DFT results

## AsCo2O5 (C2/c, No. 15)
r2SCAN+U results
maximal altermagnetic spin-splitting energy: 0.32 eV
mean altermagnetic band splitting: 0.066 eV
energy of the lowest non-altermagnetic order relative to the lowest altermagnetic order: 17.1 meV per magnetic atom

## CsAg2F5 (C2/c)
r2SCAN results
maximal altermagnetic spin-splitting energy: 0.24 eV
mean altermagnetic band splitting: 0.040 eV
energy of the lowest non-altermagnetic order relative to the lowest altermagnetic order: 4.8 meV per magnetic atom

## Co3F4O2 (P21, No. 4)
r2SCAN results
maximal altermagnetic spin-splitting energy: 0.27 eV
mean altermagnetic band splitting: 0.028 eV
energy of the lowest non-altermagnetic order relative to the lowest altermagnetic order: 0.0 meV per magnetic atom